Computed values

- Pb3Ti2O7 (Cmc21, no. 36): r²SCAN+rVV10 formation energy per atom -2.34 eV per atom
- AcRhRuO6 (P312, no. 149): r2SCAN rhodium 4d density of states at the Fermi energy per eV per rhodium atom 0.60, actinium 6d density of states at the Fermi energy per eV per actinium atom 0.019, actinium 5f density of states at the Fermi energy per eV per actinium atom 0.014, ruthenium 4d density of states at the Fermi energy per eV per ruthenium atom 0.10, oxygen 2p density of states at the Fermi energy per eV per oxygen atom 0.088